hexagonal BaCaSn6 [P-6m2, No. 187] was studied in r²SCAN, where its Ba 5p PDOS per atom integrated over occupied states equals 5.9, its occupied Ba 5p band centre relative to E_F equals -13.93 eV, its Sn 5s PDOS per atom integrated over occupied states equals 1.7, its occupied Sn 5s band centre relative to E_F equals -6.86 eV, its Sn 5p PDOS per atom integrated over occupied states equals 2.7 and its occupied Sn 5p band centre relative to E_F equals -2.83 eV.
Within r²SCAN, orthorhombic VCr2Ga [Ama2, No. 40] is found to have a V 3d PDOS per atom integrated over occupied states of 3.9, an occupied V 3d band centre relative to E_F of -1.80 eV, a Cr 3d PDOS per atom integrated over occupied states of 5.1, an occupied Cr 3d band centre relative to E_F of -2.21 eV, a Ga 4s PDOS per atom integrated over occupied states of 1.2 and an occupied Ga 4s band centre relative to E_F of -7.46 eV.
C7H5CaNO5 [P21/c] was studied in r²SCAN+rVV10, where its C 2p PDOS per atom integrated over occupied states equals 2.5, its carbon 2p band centre (filled states only, valence band top at zero) equals -4.82 eV, its O 2p PDOS per atom integrated over occupied states equals 4.8, its oxygen 2p band centre (filled states only, valence band top at zero) equals -2.66 eV, its N 2p PDOS per atom integrated over occupied states equals 3.6 and its nitrogen 2p band centre (filled states only, valence band top at zero) equals -3.40 eV.
Within r²SCAN+rVV10, C3H4N9O3Rb [P-1] is found to have a N 2p PDOS per atom integrated over occupied states of 3.0, a nitrogen 2p band centre (filled states only, valence band top at zero) of -3.86 eV, a H 1s PDOS per atom integrated over occupied states of 0.5 and a hydrogen 1s band centre (filled states only, valence band top at zero) of -5.29 eV.
Within r²SCAN+rVV10, trigonal Ca2GeI6 [P-31m, No. 162] is found to have a Ge 4s PDOS per atom integrated over occupied states of 2.0, a germanium 4s band centre (filled states only, valence band top at zero) of -6.31 eV, a Ge 4p PDOS per atom integrated over occupied states of 1.9, an I 5p PDOS per atom integrated over occupied states of 5.5 and an iodine 5p band centre (filled states only, valence band top at zero) of -1.72 eV.
Within r²SCAN+rVV10, monoclinic C12H19N3O4 [Pc, No. 7] is found to have a N 2p PDOS per atom integrated over occupied states of 3.2 and a nitrogen 2p band centre (filled states only, valence band top at zero) of -7.13 eV.
orthorhombic Y5Ga2Sn2 [Cmce, No. 64] was studied in r²SCAN, where its Sn 5s PDOS per atom integrated over occupied states equals 1.4, its occupied Sn 5s band centre relative to E_F equals -7.11 eV, its Sn 5p PDOS per atom integrated over occupied states equals 3.1 and its occupied Sn 5p band centre relative to E_F equals -1.67 eV.
monoclinic PtAgZn4 [C2/m, No. 12] was studied in r²SCAN, where its Pt 5d PDOS per atom integrated over occupied states equals 9.3, its occupied Pt 5d band centre relative to E_F equals -3.66 eV, its Ag 4d PDOS per atom integrated over occupied states equals 9.9, its occupied Ag 4d band centre relative to E_F equals -5.60 eV, its Zn 3d PDOS per atom integrated over occupied states equals 10 and its occupied Zn 3d band centre relative to E_F equals -7.84 eV.
Within r²SCAN, Sr2RhGa3 [P63/mmc] is found to have a Rh 4d PDOS per atom integrated over occupied states of 8.5, an occupied Rh 4d band centre relative to E_F of -2.17 eV, a Ga 4s PDOS per atom integrated over occupied states of 1.3, an occupied Ga 4s band centre relative to E_F of -6.09 eV, a Ga 4p PDOS per atom integrated over occupied states of 2.5 and an occupied Ga 4p band centre relative to E_F of -2.41 eV.
BaGd2PtO5 [P4/mbm] was studied in r²SCAN, where its Ba 5p PDOS per atom integrated over occupied states equals 5.9, its barium 5p band centre (filled states only, valence band top at zero) equals -11.88 eV, its Gd 5d PDOS per atom integrated over occupied states equals 1.3, its gadolinium 5d band centre (filled states only, valence band top at zero) equals -3.40 eV, its Gd 4f PDOS per atom integrated over occupied states equals 7.1 and its gadolinium 4f band centre (filled states only, valence band top at zero) equals -3.35 eV.
orthorhombic NaIn(TeO3)2 [Pbca, No. 61] was studied in r²SCAN, where its Te 5p PDOS per atom integrated over occupied states equals 1.9, its tellurium 5p band centre (filled states only, valence band top at zero) equals -4.04 eV, its O 2p PDOS per atom integrated over occupied states equals 5.0 and its oxygen 2p band centre (filled states only, valence band top at zero) equals -2.45 eV.
hexagonal CsGa3(SeO3)2F6 [P6_3mc, No. 186] was studied in r²SCAN, where its Cs 5p PDOS per atom integrated over occupied states equals 6.0, its cesium 5p band centre (filled states only, valence band top at zero) equals -5.37 eV, its Ga 4s PDOS per atom integrated over occupied states equals 0.5, its gallium 4s band centre (filled states only, valence band top at zero) equals -6.44 eV, its Ga 4p PDOS per atom integrated over occupied states equals 0.7 and its gallium 4p band centre (filled states only, valence band top at zero) equals -4.48 eV.
Within r²SCAN, tetragonal MgTa2Ni9 [P4/mmm, No. 123] is found to have a Ta 5d PDOS per atom integrated over occupied states of 4.1, an occupied Ta 5d band centre relative to E_F of -4.11 eV, a Ni 3d PDOS per atom integrated over occupied states of 8.9 and an occupied Ni 3d band centre relative to E_F of -2.59 eV.
Within r²SCAN, trigonal CoSn4 [P3_121, No. 152] is found to have a Co 3d PDOS per atom integrated over occupied states of 8.0, an occupied Co 3d band centre relative to E_F of -1.60 eV, a Sn 5s PDOS per atom integrated over occupied states of 1.5, an occupied Sn 5s band centre relative to E_F of -7.06 eV, a Sn 5p PDOS per atom integrated over occupied states of 2.5 and an occupied Sn 5p band centre relative to E_F of -3.58 eV.
tetragonal K2HgSnTe4 [I-42m, No. 121] was studied in r²SCAN+rVV10, where its Sn 5p PDOS per atom integrated over occupied states equals 2.3, its Te 5s PDOS per atom integrated over occupied states equals 1.8, its tellurium 5s band centre (filled states only, valence band top at zero) equals -10.33 eV, its Te 5p PDOS per atom integrated over occupied states equals 4.7 and its tellurium 5p band centre (filled states only, valence band top at zero) equals -1.57 eV.
Within r²SCAN, Ca8N [Fm-3m] is found to have a N 2p PDOS per atom integrated over occupied states of 4.9 and an occupied N 2p band centre relative to E_F of -2.84 eV.